Calculated properties

## Sc3IrRuTl (space group I4/mmm)
HSE results
mean atomic volume: 18.6 Å³/atom